Computed values

crystal & symmetry & case & functional & remark & result \\
\hline
VCrGeC & P-3m1 & - & r2SCAN & - & electronic DOS at the Fermi energy 0.51 per eV per atom \\
C36 Laves phase HfZn$_2$ & - & (10-10) surface plane, top layer a half-occupied layer of Zn, then Hf$_2$Zn$_3$ & r2SCAN & - & WF 4.22 eV \\
Ge$_2$SeI$_2$ & R-3m & - & r2SCAN+rVV10 & - & formation energy per atom -0.24 eV/atom \\
rock-salt scandium antimonide & Fm-3m & - & rev-vdW-DF2 & - & net spin moment 0.00 μ_B/atom \\
hexagonal germania & - & (Y$_\text{Ge}$–Al$_\text{Ge}$) defect complex & HSE06 & Al_Ge–Y_Ge can rearrange into a lower defect; Y_Ge can rearrange into a lower defect & binding energy E$_b$ ((Al$_\text{Ge}$–Y$_\text{Ge}$)$^{0}$ from Al$_\text{Ge}^{0}$ + Y$_\text{Ge}^{0}$, positive = bound) 1.81 eV; binding energy E$_b$ ((Al$_\text{Ge}$–Y$_\text{Ge}$)$^{-1}$ from Al$_\text{Ge}^{-1}$ + Y$_\text{Ge}^{0}$, positive = bound) 0.45 eV; binding energy E$_b$ ((Al$_\text{Ge}$–Y$_\text{Ge}$)$^{-2}$ from Al$_\text{Ge}^{-1}$ + Y$_\text{Ge}^{-1}$, positive = bound) -0.84 eV \\
KBBF (KBe$_2$(BO$_3$)F$_2$) & R-3c & - & r2SCAN & - & max. phonon frequency 1422 1/cm; highest long-wavelength LO phonon frequency ω$_{LO}$ 1412 1/cm; mean phonon frequency 527 1/cm; Θ$_D$ from the first moment of the phonon DOS 1011 K; largest frequency gap in the phonon band structure 245 1/cm; E$_{ZPE}$ 98.1 meV/atom \\
BeHg$_2$ZnTe$_4$ & R3m & +2.4% biaxial strain parallel to (10-10) & PBEsol & - & lowest Γ-point phonon frequency excluding acoustic modes (imaginary reported as negative) 20.18 1/cm \\
GaAl$_3$N$_4$ & P-43m & C$_\text{N}$ defect, under the most favorable growth conditions for the defect & r2SCAN with HSE06 band edges & - & formation energy at the VBM for charge state +2 2.97 eV; formation energy at the VBM for charge state 0 3.44 eV; formation energy at the VBM for charge state -1 5.30 eV \\